Simulation summary

* Ti8O13 (space group R-3, rhombohedral): r²SCAN electronic permittivity by r2SCAN 23.55
* Be2BPN4 (space group C2221, orthorhombic): r²SCAN electronic permittivity by r2SCAN 4.31
* PtIn6Ge2O9 (space group Fm-3m, cubic): r²SCAN electronic permittivity by r2SCAN 6.26
* BaSbSe2F (space group Pmn21): r²SCAN electronic permittivity by r2SCAN 10.89